When Ta₄CoRh₅ (P-1, no. 2) is calculated with r²SCAN, the N_5d(EF) of Ta in states/(eV·Ta atom) is 0.95, the N_3d(EF) of Co in states/(eV·Co atom) is 0.60 and the N_4d(EF) of Rh in states/(eV·Rh atom) is 0.47.

When TiMoAl₂ (P4/mmm, no. 123) is calculated with r²SCAN, the N_3d(EF) of Ti in states/(eV·Ti atom) is 0.67, the N_4d(EF) of Mo in states/(eV·Mo atom) is 0.95 and the N_3p(EF) of Al in states/(eV·Al atom) is 0.17.

When NaBaIrH₆ (F-43m, no. 216) is calculated with r²SCAN, the electronic part of the relative permittivity (εel) is 3.47, the ionic dielectric constant is 5.81, the refractive index (RI) is 1.86, the birefringence is 0.000, the reflectivity below the band gap is 0.091 and the high-frequency polarizability α∞ is 12.7 Å³ per formula unit.

We ran r²SCAN+U on Fr2VOF4·H2O (C2/c) and found that its E above hull is 0.0 meV per atom, its theoretical density is 5.51 g cm⁻³ and its DFT+SOC formation energy is -2.475 eV atom⁻¹.

We ran r²SCAN on the Mn₄Rh₂IrGa (001) surface (I-4m2, no. 119) and found that its surface energy γ is 1.87 J m⁻².

We ran r²SCAN+rVV10 on Pnma NiGe(001) on P4/nmm BiOF(001) and found that its shortest interatomic distance across the interface is 2.04 Å and its interface dipole potential is 0.561 eV.

When Y₂Te₃ (Immm, no. 71) is calculated with PBEsol, with the gap widened to HSE06's, the high-frequency dielectric constant with the band gap corrected to the HSE06 value is 9.4 and the static dielectric constant with the band gap corrected to the HSE06 value is 19.6.

When a self-trapped electron polaron in C₄H₆N₇NaO₂ (P2₁/c, no. 14) is calculated with r²SCAN+rVV10, the trapping energy is 0.52 eV, the Ec − Et is 1.22 eV, the lattice deformation energy is 0.70 eV and the hopping activation energy Ea is 0.26 eV.

We ran r²SCAN+rVV10 on C₈H₁₆Cl₃N₄S₂Sb (P-1, no. 2) and found that its E above hull is 176 meV per atom, its E_coh is 4.14 eV atom⁻¹, its theoretical density is 1.87 g cm⁻³ and its DFT+SOC formation energy is -0.287 eV atom⁻¹.

We ran HSE on the (010) surface of ZnGaNO (Pmc21) (16.7 Å film) and found that its average nearest-neighbor distance is 1.905 Å, its slab thickness between the outermost nuclei is 14.85 Å and its minimum nearest-neighbour distance is 1.842 Å.

We ran r²SCAN+rVV10 on SrBr₂ (Pnma, no. 62) and found that its conduction-band effective mass along c is 0.33 m_e, its effective mass of electrons along the crystallographic b axis is 0.35 m_e and its me*[100] is 0.36 m_e.

We ran r²SCAN on Rb₂SrF₄ (Pbca, no. 61) and found that its Rb 4p orbital occupancy per atom is 6.0, its occupied Rb 4p band center relative to the valence band maximum is -7.22 eV, its F 2p orbital occupancy per atom is 5.8 and its occupied F 2p band center relative to the valence band maximum is -0.55 eV.

We ran r²SCAN on orthorhombic SrF₂ and found that its E above hull is 27 meV per atom, its E_coh is 5.40 eV atom⁻¹ and its theoretical density is 4.74 g cm⁻³. Experiment gives SrF2 (Fm-3m) a cohesive energy of 5.28 eV per atom (heats of formation). Experiment gives SrF2 (fluorite, Fm-3m) a density of 4.24 g/cm³.

We ran r²SCAN on Nb₆InSi (Pmna, no. 53) and found that its net magnetic moment μ is 0.00 μ_B/atom.

We ran r²SCAN on Sc₄SeS₃ (P6₃/mmc, no. 194) and found that its shear elastic modulus is 59.6 GPa, its modulus of elasticity is 150 GPa, its Poisson's coefficient ν is 0.26, its theoretical density is 4.02 g cm⁻³, its hydrostatic bulk modulus is 102 GPa and its universal elastic anisotropy (AU) is 0.42.

When Y₂Ni₃GaGe₄ (P-4m2, no. 115) is calculated with r²SCAN, the (ρλ)_max (worst transport axis) is 30.6 ×10⁻¹⁶ Ω m².

When the alpha-B₂O₃ (10-10) surface (outermost layer BO (out of BO₂), subsurface BO, O, O, BO, B, BO₂ and O, from the bulk band edges) is calculated with HSE, the E_vac − E_CBM is 1.49 eV.

When Y₆C₂Te₃Se (C2/m, no. 12) is calculated with r²SCAN, the N_4d(EF) of Y in states/(eV·Y atom) is 0.70, the N_2p(EF) of C in states/(eV·C atom) is 0.071, the N_5s(EF) of Te in states/(eV·Te atom) is 0.006, the N_5p(EF) of Te in states/(eV·Te atom) is 0.071 and the N_4p(EF) of Se in states/(eV·Se atom) is 0.048.

We ran r²SCAN on Ba₂ScZrO₆ (Fm-3m, no. 225) and found that its magnetic polarization J is 0.079 T and its Fermi-level spin polarization is -99 %.

When MnCo₆ (C2/m, no. 12) is calculated with MEAM (force field), the wavenumber of the lowest-lying optical phonon at the Brillouin zone centre (negative if imaginary) is 126.1 cm-1.

We ran HSE06 + spin-orbit coupling on electrons in PtSi3P2 (P1) and found that its (PF/τ)_max (300 K, abs(S) ≥ 100 μV/K) is 3.7 ×10¹⁰ W/(m K² s).

When glassy SiC₀.₃₁₆ (density 2.550 g/cm³) is calculated with r²SCAN+rVV10 (remark: a learned potential made the glass), the modulus of elasticity is 158 GPa, the average bond length is 2.155 Å, the ΔEf is 0.239 eV atom⁻¹ and the hydrostatic pressure is -2.4 GPa.

When W₂Mn₃Si (P6₃/mmc, no. 194) is calculated with r²SCAN, the electric field gradient Vzz at Si is -4.25 ×10²¹ V/m² and the asymmetry parameter of the electric field gradient at Si is 0.00.

We ran r²SCAN+rVV10 with HSE06 band edges on the R-3m Cs₂O(0001)/P6₃mc CdSe(10-10) heterojunction and found that its valence-band edge of Cs₂O above that of CdSe is 1.33 eV and its conduction-band edge of Cs₂O above that of CdSe is 2.14 eV.

When RbFeIrAs₂ (I-4m2, no. 119) is calculated with HSE, the net magnetic moment μ is 0.52 μ_B/atom.

When NaLiTlSb (P4/nmm, no. 129) is calculated with HSE, the calculated minimum direct band gap is 0.89 eV.

When a C_N center in GaAl₂N₃ (Cmc2₁, no. 36) is calculated with r²SCAN+rVV10, against HSE06's band edges, the donor CTL below the CB minimum is 4.06 eV, the energy of the defect's acceptor level (E_VBM = 0) is 1.61 eV, the energy separation between the deepest defect level and the nearest band edge is 1.61 eV, the E_peak of the acceptor emission is 2.52 eV and the defect capture barrier Eb (classical) is 2.33 eV.

When Ti₂PdAu₃ (P4mm, no. 99) is calculated with GGA-PBEsol, the single-crystal elastic constant C33 is 316.4 GPa, the single-crystal elastic constant C44 is 77.47 GPa and the νH is 0.368.

We ran r²SCAN on ScZrGa₂ (Amm2, no. 38) and found that its interband ε2 at 3 eV is 12 and its interband ε2 at 5 eV is 11.

We ran r²SCAN on NbWPt₆ (P-6m2, no. 187) (remark: metallic, and in good metals electrons carry most of the heat) and found that its B/G ratio is 2.57, its speed of sound (longitudinal) is 4.73 km/s, its transverse elastic wave velocity vt is 2.40 km/s, its mean sound velocity vm is 2.69 km/s, its Debye temperature is 321 K and its minimum lattice thermal conductivity κ_min is 0.85 W/(m·K).

When Co₁₀Be₁₁Al₅ (P4/mmm, no. 123) is calculated with r²SCAN, the shear elastic modulus is 136 GPa and the modulus of elasticity is 327 GPa.

We ran r²SCAN+rVV10 on Pm-3m Fe₄N(110) on P-3m1 BaMg₂P₂(0001) (remark: this method failed a lab check: work of separation) and found that its W_sep is 2.27 J m⁻².